Computed values

Within DFT-PBEsol, rhombohedral Al3B4N6As (R3m, rhombohedral) (+0.8% biaxial strain in the (0001) plane) is found to have a R at 589 nm of 10.75 %, a 589 nm refractive index of 1.956, a k (589 nm) of 0.166, a 193 nm refractive index of 2.772 and a k (193 nm) of 1.188.